Calculated properties

Formula  Space group  System  Theory  Remark  Result
orthorhombic NpAc2BaN5  #71  -  DFT-HSE06  -  theoretical band gap 1.39 eV
rhombohedral Cr3AlMn2Se8  #166  -  r2SCAN+rVV10  -  shear modulus G 30 GPa; E-modulus 80 GPa
monoclinic ZnMg5O6  #12  Co_Mg, site 2a at 0 0 0, in the growth that favours it most  r2SCAN with HSE06 band edges  further charges may be stable  formation energy with the Fermi level at midgap 0.43 eV
orthorhombic NiZr3O  #63  -  DFT-r2SCAN  -  cell length a 3.336 Å; b 10.95 Å; cell parameter along the c axis 8.788 Å; theoretical density 7.212 g/cm3; average nearest-neighbor distance 2.366 Å; shortest Zr–X distance (X in the first shell) 2.290 Å